DFT results

At the r²SCAN with spin–orbit coupling level, holes in the valence band of Ca₂ScGaS₅ (Cmc2₁) shows a maximum power factor per unit relaxation time (PF/τ) at room temperature of 6.7 ×10¹⁰ W/(m K² s), a maximum power factor per unit relaxation time (PF/τ) at 600 K of 16 ×10¹⁰ W/(m K² s) and a maximum power factor per unit relaxation time (PF/τ) at 900 K of 25 ×10¹⁰ W/(m K² s).
According to r²SCAN with spin–orbit coupling, electrons in PbSbF7 (P-1) has a maximum power factor per unit relaxation time (PF/τ) at room temperature of 5.9 ×10¹⁰ W/(m K² s), a maximum power factor per unit relaxation time (PF/τ) at 600 K of 15 ×10¹⁰ W/(m K² s) and a maximum power factor per unit relaxation time (PF/τ) at 900 K of 21 ×10¹⁰ W/(m K² s).
According to HSE06 with spin–orbit coupling, holes in the valence band of HgBeTe₂ (Cm) has a maximum PF/τ at room temperature with a Seebeck coefficient of at least 100 μV/K in magnitude of 2.9 ×10¹⁰ W/(m K² s) and a maximum PF/τ at 600 K with a Seebeck coefficient of at least 100 μV/K in magnitude of 13 ×10¹⁰ W/(m K² s).
At the HSE06 with spin–orbit coupling level, holes in the valence band of CoSb2-type rhodium diphosphide shows a maximum power factor per unit relaxation time (PF/τ) at room temperature of 17 ×10¹⁰ W/(m K² s), a maximum power factor per unit relaxation time (PF/τ) at 600 K of 52 ×10¹⁰ W/(m K² s) and a maximum power factor per unit relaxation time (PF/τ) at 900 K of 88 ×10¹⁰ W/(m K² s).
At the r²SCAN with spin–orbit coupling level, holes in the valence band of Zn₆VO₄(PO₄)₃ (P1) (remark: The holes are so heavy that they may hop rather than move in bands, which the calculation assumes) shows a maximum power factor per unit relaxation time (PF/τ) at room temperature of 7.0 ×10¹⁰ W/(m K² s), a maximum power factor per unit relaxation time (PF/τ) at 600 K of 8.4 ×10¹⁰ W/(m K² s) and a maximum power factor per unit relaxation time (PF/τ) at 900 K of 8.2 ×10¹⁰ W/(m K² s).
According to r²SCAN with spin–orbit coupling, electrons in Ag2SiS3 (Cmc21) has a maximum power factor per unit relaxation time (PF/τ) at room temperature of 2.1 ×10¹⁰ W/(m K² s), a maximum power factor per unit relaxation time (PF/τ) at 600 K of 5.7 ×10¹⁰ W/(m K² s) and a maximum power factor per unit relaxation time (PF/τ) at 900 K of 10 ×10¹⁰ W/(m K² s).
At the HSE06 with spin–orbit coupling level, electrons in InBF4 (Pnma) shows a maximum power factor per unit relaxation time (PF/τ) at room temperature of 7.5 ×10¹⁰ W/(m K² s), a maximum power factor per unit relaxation time (PF/τ) at 600 K of 24 ×10¹⁰ W/(m K² s) and a maximum power factor per unit relaxation time (PF/τ) at 900 K of 39 ×10¹⁰ W/(m K² s).
At the r²SCAN with spin–orbit coupling level, holes in the valence band of ZnSiP (C2/m) (remark: The undoped crystal's own electrons and holes change the coefficient by 10 μV/K or more up to 10¹⁹ per cm³ at 300 K, up to 10²⁰ at 600 K and up to 10²⁰ at 900 K, and the second set's often at heavier doping and lower temperature too. Those values, of which some even have their sign reversed, hang on the overlap, and on giving electrons and holes the same relaxation time. r2SCAN can close a real gap. HSE06 gives these bands a gap of 0.37 eV) shows a maximum power factor per unit relaxation time (PF/τ) at room temperature of 4.2 ×10¹⁰ W/(m K² s), a maximum power factor per unit relaxation time (PF/τ) at 600 K of 14 ×10¹⁰ W/(m K² s) and a maximum power factor per unit relaxation time (PF/τ) at 900 K of 28 ×10¹⁰ W/(m K² s).
According to r²SCAN with spin–orbit coupling, electrons in ZnInGaSe3S (P1) has a maximum PF/τ at 900 K with a Seebeck coefficient of at least 100 μV/K in magnitude of 8.8 ×10¹⁰ W/(m K² s).
According to r²SCAN with spin–orbit coupling, negative charge carriers (e⁻) in Na₁₄Cd₂O₉ (P-3) has a maximum power factor per unit relaxation time (PF/τ) at room temperature of 2.4 ×10¹⁰ W/(m K² s), a maximum power factor per unit relaxation time (PF/τ) at 600 K of 6.8 ×10¹⁰ W/(m K² s) and a maximum power factor per unit relaxation time (PF/τ) at 900 K of 12 ×10¹⁰ W/(m K² s).
According to HSE06 with spin–orbit coupling, holes in the valence band of Ca₂Sb (I4/mmm) has a maximum power factor per unit relaxation time (PF/τ) at room temperature of 12 ×10¹⁰ W/(m K² s), a maximum power factor per unit relaxation time (PF/τ) at 600 K of 19 ×10¹⁰ W/(m K² s) and a maximum power factor per unit relaxation time (PF/τ) at 900 K of 21 ×10¹⁰ W/(m K² s).
At the HSE06 with spin–orbit coupling level, holes in BaSrAs2 (P-62m) shows a maximum power factor per unit relaxation time (PF/τ) at room temperature of 3.5 ×10¹⁰ W/(m K² s), a maximum power factor per unit relaxation time (PF/τ) at 600 K of 10 ×10¹⁰ W/(m K² s) and a maximum power factor per unit relaxation time (PF/τ) at 900 K of 16 ×10¹⁰ W/(m K² s).
At the HSE06 with spin–orbit coupling level, holes in the valence band of BaCaMgAsP (Cmc2₁) shows a maximum power factor per unit relaxation time (PF/τ) at room temperature of 4.6 ×10¹⁰ W/(m K² s), a maximum power factor per unit relaxation time (PF/τ) at 600 K of 13 ×10¹⁰ W/(m K² s) and a maximum power factor per unit relaxation time (PF/τ) at 900 K of 21 ×10¹⁰ W/(m K² s).
According to r²SCAN with spin–orbit coupling, holes in the valence band of Ca₃Ga₂P₄ (C2/c) has a maximum power factor per unit relaxation time (PF/τ) at room temperature of 2.6 ×10¹⁰ W/(m K² s), a maximum power factor per unit relaxation time (PF/τ) at 600 K of 7.2 ×10¹⁰ W/(m K² s) and a maximum power factor per unit relaxation time (PF/τ) at 900 K of 14 ×10¹⁰ W/(m K² s).
According to HSE06 with spin–orbit coupling, electrons in Sr(OH)Cl·4H2O (P-1) has a maximum power factor per unit relaxation time (PF/τ) at room temperature of 3.0 ×10¹⁰ W/(m K² s), a maximum power factor per unit relaxation time (PF/τ) at 600 K of 8.2 ×10¹⁰ W/(m K² s) and a maximum power factor per unit relaxation time (PF/τ) at 900 K of 15 ×10¹⁰ W/(m K² s).
At the r²SCAN with spin–orbit coupling level, negative charge carriers (e⁻) in Ca₂Ga₂SiO₆(OH)₂ (I-42m) shows a maximum power factor per unit relaxation time (PF/τ) at room temperature of 2.8 ×10¹⁰ W/(m K² s), a maximum power factor per unit relaxation time (PF/τ) at 600 K of 7.7 ×10¹⁰ W/(m K² s) and a maximum power factor per unit relaxation time (PF/τ) at 900 K of 14 ×10¹⁰ W/(m K² s).
At the r²SCAN with spin–orbit coupling level, holes in BeZnSn2As4 (I-42m) (remark: The undoped crystal's own electrons and holes change the coefficient by 10 μV/K or more up to 10¹⁸ per cm³ at 600 K and up to 10¹⁹ at 900 K, and the second set's often at heavier doping and lower temperature too. Those values, of which some even have their sign reversed, hang on the gap, and on giving electrons and holes the same relaxation time. r2SCAN usually makes a gap too narrow. HSE06 gives these bands a gap of 0.73 eV) shows a maximum power factor per unit relaxation time (PF/τ) at room temperature of 8.0 ×10¹⁰ W/(m K² s), a maximum power factor per unit relaxation time (PF/τ) at 600 K of 28 ×10¹⁰ W/(m K² s) and a maximum power factor per unit relaxation time (PF/τ) at 900 K of 53 ×10¹⁰ W/(m K² s).
At the r²SCAN with spin–orbit coupling level, negative charge carriers (e⁻) in rubidium dichromate (Rb₂Cr₂O₇) (C2/c) (remark: The electrons are so heavy that they may hop rather than move in bands, which the calculation assumes) shows a maximum power factor per unit relaxation time (PF/τ) at room temperature of 4.8 ×10¹⁰ W/(m K² s), a maximum power factor per unit relaxation time (PF/τ) at 600 K of 4.4 ×10¹⁰ W/(m K² s) and a maximum power factor per unit relaxation time (PF/τ) at 900 K of 3.6 ×10¹⁰ W/(m K² s).
At the HSE06 with spin–orbit coupling level, negative charge carriers (e⁻) in Ba₂LuBiO₆ (R-3) shows a maximum PF/τ at room temperature with a Seebeck coefficient of at least 100 μV/K in magnitude of 2.5 ×10¹⁰ W/(m K² s) and a maximum PF/τ at 600 K with a Seebeck coefficient of at least 100 μV/K in magnitude of 12 ×10¹⁰ W/(m K² s).
At the r²SCAN with spin–orbit coupling level, holes in the valence band of Ba₅P₄ (Cmce) (remark: The undoped crystal's own electrons and holes change the coefficient by 10 μV/K or more up to 10¹⁸ per cm³ at 900 K, and the second set's often at heavier doping and lower temperature too. Those values hang on the gap, and on giving electrons and holes the same relaxation time. r2SCAN usually makes a gap too narrow. HSE06 gives these bands a gap of 1.52 eV) shows a maximum PF/τ at room temperature with a Seebeck coefficient of at least 100 μV/K in magnitude of 8.8 ×10¹⁰ W/(m K² s).
At the r²SCAN with spin–orbit coupling level, negative charge carriers (e⁻) in Ag₂CuPO₄ (P1) (remark: The undoped crystal's own electrons and holes change the coefficient by 10 μV/K or more up to 10¹⁸ per cm³ at 600 K and up to 10¹⁹ at 900 K, and the second set's often at heavier doping and lower temperature too. Those values hang on the gap, and on giving electrons and holes the same relaxation time. r2SCAN usually makes a gap too narrow. HSE06 gives these bands a gap of 1.60 eV) shows a maximum power factor per unit relaxation time (PF/τ) at room temperature of 5.4 ×10¹⁰ W/(m K² s), a maximum power factor per unit relaxation time (PF/τ) at 600 K of 14 ×10¹⁰ W/(m K² s) and a maximum power factor per unit relaxation time (PF/τ) at 900 K of 24 ×10¹⁰ W/(m K² s).
At the HSE06 with spin–orbit coupling level, holes in the valence band of NaTaN₂ (R-3m) shows a maximum PF/τ at room temperature with a Seebeck coefficient of at least 100 μV/K in magnitude of 8.6 ×10¹⁰ W/(m K² s).
At the r²SCAN with spin–orbit coupling level, holes in the valence band of YWN₃ (P2₁/m) shows a maximum power factor per unit relaxation time (PF/τ) at room temperature of 22 ×10¹⁰ W/(m K² s), a maximum power factor per unit relaxation time (PF/τ) at 600 K of 44 ×10¹⁰ W/(m K² s) and a maximum power factor per unit relaxation time (PF/τ) at 900 K of 56 ×10¹⁰ W/(m K² s).
According to HSE06 with spin–orbit coupling, negative charge carriers (e⁻) in ordered Sn₀.₇₅Ge₀.₂₅O₂ (Immm) has a maximum power factor per unit relaxation time (PF/τ) at room temperature of 2.0 ×10¹⁰ W/(m K² s), a maximum power factor per unit relaxation time (PF/τ) at 600 K of 5.6 ×10¹⁰ W/(m K² s) and a maximum power factor per unit relaxation time (PF/τ) at 900 K of 10 ×10¹⁰ W/(m K² s).
According to HSE06 with spin–orbit coupling, holes in the valence band of ordered Ga₀.₇₅Al₀.₂₅Sb (P-43m) has a maximum power factor per unit relaxation time (PF/τ) at room temperature of 4.5 ×10¹⁰ W/(m K² s), a maximum power factor per unit relaxation time (PF/τ) at 600 K of 14 ×10¹⁰ W/(m K² s) and a maximum power factor per unit relaxation time (PF/τ) at 900 K of 30 ×10¹⁰ W/(m K² s).
At the r²SCAN with spin–orbit coupling level, negative charge carriers (e⁻) in YAsOSe₂ (P4/nmm) (remark: The undoped crystal's own electrons and holes change the coefficient by 10 μV/K or more up to 10¹⁹ per cm³ at 300 K, up to 10²⁰ at 600 K and up to 10²⁰ at 900 K, and the second set's often at heavier doping and lower temperature too. Those values hang on the gap, and on giving electrons and holes the same relaxation time. r2SCAN usually makes a gap too narrow) shows a maximum power factor per unit relaxation time (PF/τ) at 600 K of 280 ×10¹⁰ W/(m K² s) and a maximum power factor per unit relaxation time (PF/τ) at 900 K of 390 ×10¹⁰ W/(m K² s).
According to HSE06 with spin–orbit coupling, negative charge carriers (e⁻) in SrLaTa₂O₃N₃ (P1) has a maximum power factor per unit relaxation time (PF/τ) at room temperature of 5.8 ×10¹⁰ W/(m K² s), a maximum power factor per unit relaxation time (PF/τ) at 600 K of 20 ×10¹⁰ W/(m K² s) and a maximum power factor per unit relaxation time (PF/τ) at 900 K of 40 ×10¹⁰ W/(m K² s).
According to r²SCAN with spin–orbit coupling, holes in Cu3VSe2S2 (Cmm2) (remark: The undoped crystal's own electrons and holes change the coefficient by 10 μV/K or more up to 10¹⁸ per cm³ at 900 K, and the second set's often at heavier doping and lower temperature too. Those values hang on the gap, and on giving electrons and holes the same relaxation time. r2SCAN usually makes a gap too narrow. HSE06 gives these bands a gap of 1.77 eV) has a maximum PF/τ at room temperature with a Seebeck coefficient of at least 100 μV/K in magnitude of 15 ×10¹⁰ W/(m K² s).
According to r²SCAN with spin–orbit coupling, holes in BaTeO4 (P21/c) has a maximum power factor per unit relaxation time (PF/τ) at room temperature of 11 ×10¹⁰ W/(m K² s), a maximum power factor per unit relaxation time (PF/τ) at 600 K of 22 ×10¹⁰ W/(m K² s) and a maximum power factor per unit relaxation time (PF/τ) at 900 K of 23 ×10¹⁰ W/(m K² s).
At the HSE06 with spin–orbit coupling level, holes in the valence band of YBiV₂O₈ (I-4m2) shows a maximum power factor per unit relaxation time (PF/τ) at room temperature of 9.1 ×10¹⁰ W/(m K² s), a maximum power factor per unit relaxation time (PF/τ) at 600 K of 21 ×10¹⁰ W/(m K² s) and a maximum power factor per unit relaxation time (PF/τ) at 900 K of 28 ×10¹⁰ W/(m K² s).
According to HSE06 with spin–orbit coupling, negative charge carriers (e⁻) in ordered Ga₀.₂₅Al₀.₇₅N (Cm) has a maximum power factor per unit relaxation time (PF/τ) at room temperature of 2.2 ×10¹⁰ W/(m K² s), a maximum power factor per unit relaxation time (PF/τ) at 600 K of 6.1 ×10¹⁰ W/(m K² s) and a maximum power factor per unit relaxation time (PF/τ) at 900 K of 11 ×10¹⁰ W/(m K² s).
At the HSE06 with spin–orbit coupling level, holes in the valence band of LaTiTaO₆ (C2) shows a maximum power factor per unit relaxation time (PF/τ) at room temperature of 8.6 ×10¹⁰ W/(m K² s), a maximum power factor per unit relaxation time (PF/τ) at 600 K of 16 ×10¹⁰ W/(m K² s) and a maximum power factor per unit relaxation time (PF/τ) at 900 K of 19 ×10¹⁰ W/(m K² s).